Simulation summary

compound & space group & case & method & remark & result \\
\hline
Ni1.5Co1.5B & Pnma & random alloy & DFT-r2SCAN & - & mixing energy per atom (ΔE_mix) 21.6 meV atom⁻¹; interaction parameter of mixing Ω_mix 0.115 eV per shared site; spin magnetisation per atom 0.62 μB/atom; density 8.40 g/cm³; deviation from Vegard's law, (V − V_Vegard)/V_Vegard 0.7 % \\
Zr5ZnSn0.667Sb2.333 & P63/mcm & disordered solid solution & DFT-r2SCAN & - & mixing energy per atom (ΔE_mix) -8.1 meV atom⁻¹; interaction parameter of mixing Ω_mix -0.141 eV per shared site; density 7.76 g/cm³; deviation from Vegard's law, (V − V_Vegard)/V_Vegard -0.1 % \\
Sb0.036B0.964N & P63/mmc & disordered solid solution & r2SCAN+rVV10 & The cell didn't keep the structure that is given, since its atoms moved up to 1.2 Å from their sites, so its values are those of a distorted form & mixing energy per atom (ΔE_mix) 24.1 meV atom⁻¹; interaction parameter of mixing Ω_mix 1.401 eV per shared site; density 2.46 g/cm³; deviation from Vegard's law, (V − V_Vegard)/V_Vegard 6.3 % \\
Bi4Ge0.5Sn0.5Te7 & P-3m1 & disordered solid solution & r2SCAN+rVV10 & - & mixing energy per atom (ΔE_mix) 1.8 meV atom⁻¹; interaction parameter of mixing Ω_mix 0.086 eV per shared site; density 7.43 g/cm³; deviation from Vegard's law, (V − V_Vegard)/V_Vegard 0.0 % \\
Ni0.75Mg0.25O & Fm-3m & random alloy & r2SCAN+U & - & mixing energy per atom (ΔE_mix) -5.9 meV atom⁻¹; interaction parameter of mixing Ω_mix -0.063 eV per shared site; density 5.98 g/cm³; deviation from Vegard's law, (V − V_Vegard)/V_Vegard -0.1 % \\
Ti0.75Al0.25B2 & P6/mmm & disordered solid solution & DFT-r2SCAN & - & mixing energy per atom (ΔE_mix) 22.9 meV atom⁻¹; interaction parameter of mixing Ω_mix 0.366 eV per shared site; density 4.20 g/cm³; deviation from Vegard's law, (V − V_Vegard)/V_Vegard -0.2 % \\
TiCrGeC & P63/mmc & disordered solid solution & DFT-r2SCAN & - & mixing energy per atom (ΔE_mix) 15.5 meV atom⁻¹; interaction parameter of mixing Ω_mix 0.124 eV per shared site; density 6.12 g/cm³; deviation from Vegard's law, (V − V_Vegard)/V_Vegard -0.7 % \\
Lu1.792Y0.208O3 & Ia-3 & disordered solid solution & DFT-r2SCAN & - & mixing energy per atom (ΔE_mix) 1.2 meV atom⁻¹; interaction parameter of mixing Ω_mix 0.032 eV per shared site; density 9.02 g/cm³; deviation from Vegard's law, (V − V_Vegard)/V_Vegard 0.0 % \\